tetragonal Cu1 Pd3 Zn2 (space group P4/mmm, #123) | LDA | average DOS within approximately ±0.2 eV of the Fermi level 0.271 states/eV per atom
orthorhombic Al5 Nb3 (space group Cmmm, #65) | LDA | average DOS within approximately ±0.2 eV of the Fermi level 0.494 states/eV per atom
Nb3Mo3CuAl (space group Pmm2) | HSE06 | average DOS within approximately ±0.2 eV of the Fermi level 0.805 states/eV per atom
monoclinic Nb1 Pt1 (space group P2/m, #10) | LDA (VWN) | average DOS within approximately ±0.2 eV of the Fermi level 0.580 states/eV per atom
trigonal S2 Se1 Sn2 Te1 (space group P3m1, #156), ε_[11̄00] = +1%, uniaxial | r2SCAN+rVV10 | average DOS within approximately ±0.2 eV of the Fermi level 0.181 states/eV per atom
tetragonal Co1 Pt2 Sc3 (space group P4/mmm, #123), at 12 GPa | GGA-PBEsol | average DOS within approximately ±0.2 eV of the Fermi level 0.626 states/eV per atom | spin polarization ratio near the Fermi energy -6.42 %
tetragonal Hf3 Mo1 N4 (space group I4/mmm, #139) | r²SCAN | average DOS within approximately ±0.2 eV of the Fermi level 0.495 states/eV per atom
hexagonal As2 Cu1 Sr2 Zn1 (space group P6̄m2, #187) | HSE06 | average DOS within approximately ±0.2 eV of the Fermi level 0.370 states/eV per atom | Hill-averaged shear modulus GH 34.89 GPa | Young's modulus E in the Hill approximation 85.73 GPa | elastic modulus C11 119.0 GPa | elastic modulus C12 36.26 GPa | elastic modulus C13 24.11 GPa
orthorhombic Sn1 Ta5 (0 1 0) (space group Cmmm, #65), film 6.8 angstroms in thickness | HSE06 | average DOS within approximately ±0.2 eV of the Fermi level 1.043 states/eV per atom
Mo2IrSi3 (space group P4/mmm) | r2SCAN-L | average DOS within approximately ±0.2 eV of the Fermi level 0.629 states/eV per atom
TiTa2Ru4Al, (110) film, about 9 Å thick, with Ir for the outermost Al | LDA | average DOS within approximately ±0.2 eV of the Fermi level 0.727 states/eV per atom
tetragonal Ag1 Cu1 Ti4 (space group P4/mmm, #123) | HSE06 | average DOS within approximately ±0.2 eV of the Fermi level 0.380 states/eV per atom
cubic Co1 Hf1 Mo1 Ti1 (space group F4̄3m, #216) | MS-B86bl | average DOS within approximately ±0.2 eV of the Fermi level 0.705 states/eV per atom | avg. Fermi velocity vF 3.798 10⁵ m/s
tetragonal B2 Ir1 Ti2 (space group P4/mbm, #127) | vdW-DF-cx | average DOS within approximately ±0.2 eV of the Fermi level 0.445 states/eV per atom
hexagonal Se2 Ti1 (space group P6₃mc, #186) | N12 | average DOS within approximately ±0.2 eV of the Fermi level 0.353 states/eV per atom
NiSbSe (space group Pmn21), on the lattice of CuSbSe | rev-vdW-DF2 | average DOS within approximately ±0.2 eV of the Fermi level 0.650 states/eV per atom
tetragonal O6 Rb1 Sb1 V2 (space group I4̄2m, #121), at 3 GPa | GGA-PBEsol | average DOS within approximately ±0.2 eV of the Fermi level 0.411 states/eV per atom | spin polarization ratio near the Fermi energy -2.25 % | maximum site-projected spin moment 0.203 μB
orthorhombic As1 Te3 Y4 (space group Cmmm, #65) | HSE06 | average DOS within approximately ±0.2 eV of the Fermi level 0.342 states/eV per atom
trigonal Hf1 S3 Se1 V1 (space group P3m1, #156) | rVV10+SOC | average DOS within approximately ±0.2 eV of the Fermi level 0.307 states/eV per atom | maximum site-projected spin moment 1.164 μB | maximum magnitude of the site-projected orbital moment 0.014 μB
tetragonal Al2 Ni3 Ti2 Zn1 (space group P4̄m2, #115) | r2SCAN+rVV10 | average DOS within approximately ±0.2 eV of the Fermi level 0.531 states/eV per atom
monoclinic N6 Ru1 Ti3 Zr2 (0 1 0) (space group C2/m, #12), film 13.8 angstroms in thickness | vdW-DF-C09 | average DOS within approximately ±0.2 eV of the Fermi level 0.681 states/eV per atom
tetragonal Au2 Co1 Sc3 (space group P4/mmm, #123) | GGA-PBEsol | average DOS within approximately ±0.2 eV of the Fermi level 0.749 states/eV per atom | spin polarization ratio near the Fermi energy 5.15 % | Hill-averaged shear modulus GH 42.23 GPa | Young's modulus E in the Hill approximation 113.2 GPa | elastic modulus C11 169.9 GPa | elastic modulus C12 80.75 GPa
tetragonal Al2 Ti3 Zn1 (1 0 1) (space group P4/mmm, #123), film 10.8 angstroms in thickness | r²SCAN | average DOS within approximately ±0.2 eV of the Fermi level 0.941 states/eV per atom
monoclinic C2 Fe1 La1 (space group Cc, #9) | GGA-PBEsol | average DOS within approximately ±0.2 eV of the Fermi level 0.643 states/eV per atom | spin polarization ratio near the Fermi energy -68.96 % | maximum site-projected spin moment 1.012 μB